DFT results

[r²SCAN+rVV10] Cr4MnCaSe8 [F-43m, #216] (remark: another spin order may be lower): net magnetic moment = 17.00 μB per formula unit